With OFR2, we obtain for Mg2Si (Fm-3m) a volume of the unit cell of 250.2 Å³, a number of formula units Z of 4 and a volume per atom of 20.85 Å³.
Calculations on ScMnGe (I4/mmm, No. 139) with HSE06 yield a unit-cell volume of 223.9 Å³ and a number of formula units Z of 4.
With r2SCAN, we obtain for TiNbSi (I4mm, No. 107) a unit cell volume of 95.17 Å³ and a number of formula units Z of 2.
With r2SCAN, we obtain for SmAgUO₅ (C2/m, No. 12) a cell volume (64 atoms) of 911.4 Å³.
Calculations on LuRuSn (P4/nmm, No. 129) with r2SCAN yield a volume of the conventional unit cell of 130.8 Å³, a number of formula units Z of 2 and a volume per atom of 21.79 Å³.
Calculations on LuInV₂O₈ (I4̄m2, No. 119) with B3LYP+SOC yield a unit-cell volume of 307.0 Å³ and a number of formula units Z of 2.
With r2SCAN, we obtain for B2 CoGa (Pm3̄m, No. 221) a unit cell volume of 23.00 Å³, a number of formula units Z of 1 and a volume per atom of 11.50 Å³.
With PBE, we obtain for trisilver phosphate (C2/c, No. 15) a unit cell volume (32 atoms) of 462.7 Å³.
Calculations on V₁₂MoAu₃ (Pmmm, No. 47) with r2SCAN yield a unit cell volume of 228.3 Å³ and a number of formula units Z of 1.
Calculations on AuPt3 (I4/mmm) with BEEF-vdW yield a cell volume of 132.3 Å³ and a number of atoms in the cell of 8.
With r2SCAN, we obtain for PbWO4 (I41/amd) a cell volume of 416.2 Å³, a number of formula units Z of 4 and a volume per atom of 17.34 Å³.
With PBE, we obtain for cubic SrSnO3 (Pm-3m) a volume of the unit cell of 70.32 Å³ and a number of atoms in the cell of 5.